Simulation summary

formula, space group, method, μ₀M_spin [T]
Sc6MnBi2, P-62m, r2SCAN with spin–orbit coupling, 0.07
Pt₂Ni₃La, #65, r2SCAN with spin–orbit coupling, 0.21
Y3Fe7Al2, R-3m, r2SCAN with spin–orbit coupling, 0.80
Ni₄Co₃W, #139, r2SCAN with spin–orbit coupling, 0.84